First-principles data

We ran r2SCAN meta-GGA on W2B3 [Imm2, no. 44] and found that its shortest B–B bond length is 1.77 Å and its W–B nearest-neighbor distance is 2.25 Å.
When N on O's site in Sr2GeO4 [Pna21] (site 4a at 0.25 0.51 0.36) is calculated with r2SCAN with HSE06 band edges, the (3+/2+) level's depth below the conduction band minimum is 4.71 eV, the acceptor ionization energy (0/-) is 2.60 eV and the (0/-) level's depth below the conduction band minimum is 2.87 eV.
When Pt3SnBi5 [P2/m, no. 10] is calculated with r2SCAN+rVV10, the mean Bader charge on platinum atoms is -0.92 e, the mean Bader charge on tin atoms is 0.66 e and the mean Bader charge on bismuth atoms is 0.42 e.
When MgSn2O3 [Pnma, no. 62] is calculated with r2SCAN meta-GGA, the electron effective mass m* is 0.39 m_0.
When CaRh3Zn2 [P6/mmm] is calculated with r2SCAN meta-GGA, the formation energy per atom is -0.39 eV/atom.
When ErCuW2O8 [P-1, no. 2] is calculated with r2SCAN meta-GGA, the shear modulus G is 52.7 GPa, the E-modulus is 135 GPa, the Poisson ratio (ν) is 0.28, the ρ_calc is 7.94 g cm⁻³, the hydrostatic bulk modulus is 89.9 GPa and the A^U is 1.3.
When VOs [Pm-3m, no. 221] is calculated with r2SCAN meta-GGA, the volume-normalised absorption cross-section of a small spherical particle in water over 400–700 nm is 7.4 μm²/μm³ and the volume-normalised absorption cross-section of a small spherical particle in water over 700–1350 nm is 5.0 μm²/μm³.
When CB electrons in SrP2 [P21/c, no. 14] is calculated with r2SCAN + spin-orbit coupling (remark: The undoped crystal's own electrons and holes change the coefficient by 10 μV/K or more up to 10¹⁸ per cm³ at 900 K, and the second set's often at heavier doping and lower temperature too. Those values hang on the gap, and on giving electrons and holes the same relaxation time. r2SCAN usually makes a gap too narrow. HSE06 gives these bands a gap of 1.44 eV), the max. power factor/τ (T = 300 K) is 5.6 ×10¹⁰ W/(m K² s), the max. power factor/τ (T = 600 K) is 17 ×10¹⁰ W/(m K² s) and the max. power factor/τ (T = 900 K) is 28 ×10¹⁰ W/(m K² s).